Simulation summary

crystal; space group; system; method; remark; total magnetic moment per atom [μB/atom]
NaCu6In6; No. 71; -; DFT (r2SCAN); -; 0.00
K2BaMnV2O8; P-3m1; +2% biaxial strain in the (11-20) plane; EV93; -; 0.36
α-nickel molybdate; -; -; optB88-vdW; -; 0.33
Fe2Ge3; No. 116; -; DFT (r2SCAN); -; 0.00
MgHfWO6; No. 146; -; DFT (r2SCAN); -; 0.00
Mn2GaB6; R-3m; -; WC; -; 0.54
Y2In; No. 194; -; r²SCAN+rVV10; the magnetic order is undecided; 0.00
Hf2Zn; No. 139; -; DFT (r2SCAN); -; 0.00
ZnSnO2; No. 12; -; DFT (r2SCAN); -; 0.00
Gd5YN6; No. 12; -; DFT (r2SCAN); -; 2.92
Tl2CoI4; P21/m; -; r²SCAN+U+rVV10; -; 0.00
L12 MnZn3; No. 221; -; DFT (r2SCAN); not the ground state; 0.81
BaCr2As2; No. 139; -; DFT (r2SCAN); -; 0.00
VMoMn4; No. 5; -; DFT (r2SCAN); -; 0.00
TaCrAl; No. 38; -; DFT (r2SCAN); -; 0.00
Tl2CdNiF6; Fm-3m; -; r²SCAN+U; -; 0.00